Crystal, Space group, Functional, Result
hexagonal Rb6NbP4, P63mc, r2SCAN+rVV10, Nb local moment -0.09 μ_B
trigonal Nb3Fe8In, P3m1, r2SCAN, In local moment -0.07 μ_B